At the PBEsol level, GaInZnSe3Te (P1) (under uniaxial strain of +1.2% in the [100] direction) shows an atomic volume of 27.0 Å^3/atom. At the r2SCAN level, CuPd3Sr2Ge4 (P-4m2) shows a C_abs/V of a small sphere in water (400–700 nm) of 36 μm²/μm³ and a C_abs/V of a small sphere in water (700–1350 nm) of 4.5 μm²/μm³. At the r²SCAN+rVV10 level, PbCa3S4 (I4/mmm) shows a magnetic moment of 0.00 μB per atom. According to r²SCAN+rVV10, CoC6O2N6H8 (C2/m) has an energy above hull (E_hull) of 290 meV per atom, a cohesive energy E_c of 4.66 eV/atom and a mass density of 1.78 g cm⁻³.